r²SCAN+U gives the copper magnesium oxide CuMg₄O₅ (space group I4/m) a unit-cell volume of 749.6 Å³, a number of formula units Z of 8 and a volume per atom of 9.370 Å³.
LDA predicts that Mg₆SO₃Se₂ (space group P1) has a unit-cell volume of 205.1 Å³ and a number of formula units Z of 1.
MACE-MPA-0 (machine-learned potential) gives B3P2As (space group I-4m2) a unit-cell volume of 147.9 Å³ and a number of atoms in the cell of 12.
LDA predicts that intermetallic SrCa₂Cd (space group P4mm) has a unit-cell volume (Z = 1) of 137.1 Å³.
PBE+D3(BJ) predicts that orthorhombic silicon disulfide has a unit-cell volume (Z = 4) of 285.8 Å³.
SCAN gives intermetallic YAg₂ (space group I4/mmm) a unit-cell volume (Z = 2) of 125.6 Å³.
r²SCAN+rVV10 gives the bismuth zirconium oxide Bi₂ZrO₅ (space group P1̄) a unit-cell volume of 441.6 Å³ and a number of atoms in the cell of 32.
PET-MAD-S 1.6 (machine-learned potential) gives ordered FrNa₀.₅Li₁.₅P (space group Pm) a unit-cell volume of 217.8 Å³ and a number of atoms in the cell of 8.